Computed values

compound & symmetry & functional & remark & result \\
\hline
CuAsTe2 & R3m & HSE & - & cell volume V (hexagonal axes, 12 atoms) 313.8 Å³; volume per atom 26.15 Å³ \\
Sr₂Mn₂OTe₂F₂ & I4/mmm & vdW-DF2 & - & cell volume V (Z = 2) 389.3 Å³ \\
SrCaAgBi & F4̄3m & MACE-MPA-0 (machine-learned potential) & - & cell volume V (Z = 4) 491.6 Å³ \\
diamond-cubic Ge & Fd3̄m & DFT-LDA & - & cell volume V (8 atoms) 181.0 Å³ \\
Na₂Zn₂CS & P4mm & DFT-LDA & - & cell volume V (Z = 1) 92.53 Å³ \\
Mg2PbZn2Te5 & I-4m2 & r²SCAN & - & cell volume V (Z = 2) 679.3 Å³; volume per atom 33.97 Å³ \\
GeHf₃O₈ & R3m & MACE-MPA-0 (machine-learned potential) & - & cell volume V (hexagonal axes) 1010 Å³; number of atoms in the cell 36; volume per atom 28.06 Å³ \\
Ti₈Ta & I4/mmm & MACE-MPA-0 (machine-learned potential) & doubtful: it relaxed to a cell whose proportions differ from the given one's by over 8% & cell volume V 312.0 Å³; number of atoms in the cell 18; volume per atom 17.33 Å³ \\
Ba₂BiNbN₂ & P2₁/m & r2SCAN+rVV10 & - & cell volume V 317.6 Å³; number of formula units Z 2 \\
Hf₃N₄ & C2/m & PET-MAD-S 1.6 (machine-learned potential) & - & cell volume V 182.4 Å³; number of formula units Z 2 \\
Ca₃CuAl₃Si₂ & P6̄2m & r²SCAN & - & cell volume V (Z = 1) 178.7 Å³ \\
Mg₂HfBiO₆ & R3 & r²SCAN & - & cell volume V (hexagonal axes, Z = 3) 357.7 Å³; volume per atom 11.92 Å³ \\
CaSn(BO₃)₂ & R3̄ & r2SCAN+rVV10 & - & cell volume V (hexagonal axes) 327.0 Å³; number of atoms in the cell 30 \\
CaHgNi₄ & F4̄3m & OFR2 & - & cell volume V (24 atoms) 334.2 Å³ \\
NpPt₂Si₂ & P4/nmm & r²SCAN & - & cell volume V 175.4 Å³; number of formula units Z 2 \\
Cs₂K₃AuO₂Te & P4̄m2 & TM & - & cell volume V (Z = 1) 299.9 Å³ \\
SrGa₂H₂ & P3̄m1 & r2SCAN+rVV10 & - & cell volume V (Z = 1) 77.00 Å³ \\
tetragonal AgGaS₂ & - & CHGNet 0.3.0 (machine-learned potential) & - & cell volume V (Z = 4) 352.8 Å³ \\
Pt₇Al & Fm3̄m & r²SCAN & - & cell volume V 481.9 Å³; number of formula units Z 4 \\
MgSnO2 & Imma & r2SCAN+D3(BJ) & - & cell volume V 260.3 Å³; number of formula units Z 4 \\
Mg₃SnSi₂N₆ & P31m & PET-OMat-S+D3(BJ) (machine-learned potential) & - & cell volume V (Z = 1) 140.4 Å³; volume per atom 11.70 Å³ \\
Co₂Rh₄GaGe & R3̄m & r²SCAN & - & cell volume V (hexagonal axes) 315.1 Å³; number of formula units Z 3 \\
Rb₂Cu₂HfS₄ & C222 & LDA+U & - & cell volume V 402.4 Å³; number of atoms in the cell 18 \\
BaRu2SiP & I4mm & r2SCAN-L & - & cell volume V 202.6 Å³; number of atoms in the cell 10 \\
Ca₆CeO₈ & Fm3̄m & HSE & - & cell volume V 907.2 Å³; number of formula units Z 4 \\
Cu₂CoSnS₄ & I4̄2m & PET-OMat-S (machine-learned potential) & not the ground state & cell volume V 316.2 Å³; number of formula units Z 2 \\
L12-ordered NiPd₃ & - & EAM (force field) & - & cell volume V 56.01 Å³; number of formula units Z 1 \\
pyrite-type MnTe₂ & - & optB88-vdW & - & cell volume V (12 atoms) 294.6 Å³ \\
Te & P3₁21 & DFT-LDA & - & cell volume V (3 atoms) 93.14 Å³ \\
K₃Rb₃H₄Cl₂ & C2 & HISS & - & cell volume V 678.0 Å³; number of formula units Z 2; volume per atom 28.25 Å³ \\
GaAlO₃ & R3c & MACE-MPA-0 (machine-learned potential) & - & cell volume V (hexagonal axes) 279.4 Å³; number of formula units Z 6 \\
Rh₅Bi₈ & P1̄ & r2SCAN+rVV10 & - & cell volume V 310.4 Å³; number of formula units Z 1 \\